Computed values

## CuMnWO6 (P21)
r2SCAN meta-GGA results
cell volume: 185.4 Å³
number of formula units Z: 2
volume per atom: 10.30 Å³